With r2SCAN+rVV10, we obtain for C28H24N2S2 in P-1 an absolute value of the nuclear quadrupole coupling constant of sulfur of 38.9 MHz and a highest ν_NQR(S) of 21.4 MHz.
Calculations on Pb3 S2 Se2 Sn1 in C2/m with DFT-LDA yield a cell volume per atom of 25.8 Å^3/atom.
With DFT (r2SCAN), we obtain for Pd2 Sn1 Te1 in P2₁/c an ω_p of 3.28 eV, a root mean square (RMS) electron velocity on the Fermi surface of 5.10 ×10⁵ m/s, a figure of merit ρ_0λ of 25.8 ×10⁻¹⁶ Ω m², a minimum plasma energy ħω_p of 2.60 eV, a maximum Drude plasma frequency of 3.88 eV and a resistivity scaling figure of merit ρλ for the best axis of 19.1 ×10⁻¹⁶ Ω m².
With G0W0+BSE, we obtain for ZnTiF6 in Fm-3m (at 4 GPa) a binding energy E_bind of the lowest momentum-direct exciton of 2.616 eV, a spectral position of the lowest-energy bright exciton of 6.619 eV and a refractive index at 589 nm including excitonic effects of 1.539.
With r2SCAN+U, we obtain for Fe1 O6 P2 in C2/c a net magnetization of 0.00 Bohr magnetons per atom.
Calculations on a substitutional strontium impurity at the potassium site (Sr_K) in β-K₂CO₃ (4a site (0, 0, 0), most favorable growth conditions for the defect) with r2SCAN with HSE06 band edges (remark: further charges may be stable) yield a defect formation energy at the valence band maximum (q = +1) of -2.96 eV and a defect formation energy at the valence band maximum (q = -1) of 7.69 eV.
Calculations on an isolated Co impurity in Al1 Hf3 N1 in Cmcm with DFT (r2SCAN) (remark: it replaces Al; with a chemical potential of -1.05 eV for the replaced atom) yield an E_sol relative to the pure solute element of -0.19 eV.
Calculations on Be2TeS in I-42d with DD-r2SCANH with spin-orbit coupling yield a difference between the lowest direct and fundamental band gaps (E_dir − E_g) in DD-r2SCANH of 0.00 eV.